Computed values

Fe14O21·2H2O in C2, monoclinic by r²SCAN+U+rVV10 -> magnetic moment per atom 0.00 μ_B/atom
Rh5CrTi6 in Cmmm, orthorhombic by r2SCAN meta-GGA -> magnetic moment per atom 0.00 μ_B/atom
Pt6Co2Fe in Fmmm, orthorhombic by r2SCAN meta-GGA -> magnetic moment per atom 1.03 μ_B/atom
CrCdTlBr6 in P312, trigonal by mTASK -> magnetic moment per atom 0.33 μ_B/atom
NiGeO3 in R-3 by r²SCAN+rVV10 -> magnetic moment per atom 0.40 μ_B/atom
HgAg2SiSe2S2 in C2, monoclinic by r2SCAN meta-GGA -> magnetic moment per atom 0.00 μ_B/atom
Mo4V4Ti3ScB8C4 in Cmmm, orthorhombic by r2SCAN meta-GGA -> magnetic moment per atom 0.00 μ_B/atom
Al2ZnFe in P4/mmm, tetragonal by r2SCAN meta-GGA -> magnetic moment per atom 0.00 μ_B/atom